According to r²SCAN, Ba1 Cd1 F1 P1 (space group No. 129) (calculated at 300 K) has a frequency below which heat is carried in 100 nm grains (50%) of 59 cm-1 and a frequency below which heat is carried in 100 nm grains (90%) of 117 cm-1.